DFT results

formula; symmetry; method; result; lab value
AgInS2; I-4m2; PBE; "density 2.25 g/cm³; energy above competing phases 250 meV/atom; cohesive energy 2.93 eV/atom"; AgInS2 (chalcopyrite, I-42d): density = 5 g/cm³ (low-temperature form)
Ta2Si; #140; r2SCAN; "density 13.49 g/cm³; energy above competing phases -4 meV/atom; cohesive energy 7.47 eV/atom; states at Fermi level 0.47 per eV per atom"; density = 13.54 g/cm³ (tetragonal, theoretical density)
Li2CrHO2; #164; r2SCAN; "density 3.20 g/cm³; cohesive energy 4.21 eV/atom"; -
Zn2Si2O3(PO4)2; #5; r2SCAN; "density 2.91 g/cm³; energy above competing phases 17 meV/atom; cohesive energy 5.42 eV/atom"; -
LuAlF6; #148; r2SCAN; "density 4.64 g/cm³; energy above competing phases 29 meV/atom; cohesive energy 5.75 eV/atom"; -
Cd3PI3; #6; r²SCAN+rVV10; "density 5.02 g/cm³; energy above competing phases 12 meV/atom; cohesive energy 2.20 eV/atom"; -
HoAgSb2; #129; r²SCAN+rVV10; "density 8.96 g/cm³; energy above competing phases -8 meV/atom; states at Fermi level 0.28 per eV per atom"; -
Na2Zn; #139; r2SCAN; "density 2.29 g/cm³; cohesive energy 1.09 eV/atom; states at Fermi level 0.443 per eV per atom"; -
KVF3; #176; PBE; "density 3.00 g/cm³; energy above competing phases 122 meV/atom; cohesive energy 4.54 eV/atom"; -
Cu3Rh4O8; #12; r2SCAN; "density 6.52 g/cm³; energy above competing phases 48 meV/atom; cohesive energy 4.53 eV/atom; states at Fermi level 0.41 per eV per atom"; -
Li4MnOF4; #139; r2SCAN; "density 3.24 g/cm³; energy above competing phases 57 meV/atom; cohesive energy 4.45 eV/atom"; -
BeV2O2F2; #109; r²SCAN+U; density 4.32 g/cm³; -